At the r²SCAN level, AgCd5 (space group P4/mmm) shows a volume of the unit cell (6 atoms) of 124.9 Å³.

At the r²SCAN+rVV10 level, Bi2Ga2Ca (space group R-3m) shows a volume of the unit cell (hexagonal axes, Z = 3) of 442.3 Å³.

At the PET-OMat-S (machine-learned potential) level, Ru2BiScO6 (space group P4/mmm) shows a volume of the unit cell of 122.4 Å³ and a number of formula units Z of 1.

At the PBE+D3(BJ) level, trigonal Te (space group P3121) shows a volume of the unit cell (3 atoms) of 96.30 Å³.

According to GGA-PBE, Ag3Al (space group Pm-3m) has a volume of the unit cell of 68.55 Å³ and a number of formula units Z of 1.

At the MACE-MPA-0 (machine-learned potential) level, Ta2Ge3 (space group C2/m) shows a volume of the unit cell of 166.6 Å³ and a number of atoms in the cell of 10.

At the r²SCAN level, WVTi2 (space group F-43m) shows a volume of the unit cell (16 atoms) of 251.8 Å³.

At the r²SCAN level, Y12Tb3CaN16 (space group Im-3m) shows a volume of the unit cell (Z = 2) of 944.6 Å³.

At the PET-OMat-S (machine-learned potential) level, Pb2Cd3S4Se (space group Imm2) shows a volume of the unit cell (Z = 2) of 612.0 Å³ and a volume per atom of 30.60 Å³.

According to SCAN, Ni2B (space group P6_3/mmc) has a volume of the unit cell (Z = 2) of 53.93 Å³.

At the GGA-PBEsol level, SrCaPBr (space group R3m) shows a volume of the unit cell (hexagonal axes) of 342.6 Å³ and a number of atoms in the cell of 12.

At the r²SCAN level, Ca3PbF8 (space group Pm-3m) shows a volume of the unit cell (Z = 1) of 172.7 Å³.

According to GGA-PBEsol, Mo3Cr23Fe2Zn2 (space group Amm2) has a volume of the unit cell of 704.4 Å³, a number of atoms in the cell of 60 and a volume per atom of 11.74 Å³.

According to r²SCAN, ZnHf(BO3)2 (space group R-3) has a volume of the unit cell (hexagonal axes, 30 atoms) of 294.9 Å³.

At the optPBE-vdW level, GeSi5C2 (space group R3m) shows a volume of the unit cell (hexagonal axes) of 372.7 Å³ and a number of atoms in the cell of 24.

At the HSE level, TaAlAgLaO6 (space group F-43m) shows a volume of the unit cell of 462.0 Å³ and a number of atoms in the cell of 40.